| Crystal | Space group | Method | Remark | Result |
|---|---|---|---|---|
| amorphous boron-nitrogen-hydrogen (43 at.% B, 27 at.% N and 30 at.% H, mass density 2.489 g cm⁻³) | - | r²SCAN+rVV10 | a learned potential made the glass | modulus of elasticity in tension 338.992 GPa; mean coordination number (MCN) 4.194; average bond distance 1.600 angstrom; ΔE_form -0.419 eV atom⁻¹; P 15.811 GPa |
| amorphous silicon-nitrogen-hydrogen (56 at.% Si, 13 at.% N and 31 at.% H, mass density 2.288 g cm⁻³) | - | r²SCAN+rVV10 | a learned potential made the glass | modulus of elasticity in tension 98.393 GPa; average bond distance 2.133 angstrom; ΔE_form -0.073 eV atom⁻¹; P 5.420 GPa |
| amorphous silicon-carbon-hydrogen (36 at.% Si, 52 at.% C and 12 at.% H, mass density 2.365 g cm⁻³) | - | r²SCAN+rVV10 | a learned potential made the glass | modulus of elasticity in tension 202 GPa; average bond distance 1.864 angstrom; ΔE_form 0.260 eV atom⁻¹; P -5.9 GPa |
| VCoP | No. 62 | r²SCAN | - | modulus of elasticity in tension 353 GPa |
| amorphous Si67N19H14 at 2.244 g/cm³ | - | r²SCAN+rVV10 | a learned potential made the glass | modulus of elasticity in tension 107 GPa; mean coordination number (MCN) 3.75; average bond distance 2.146 angstrom; ΔE_form -0.133 eV atom⁻¹; P -1.2 GPa |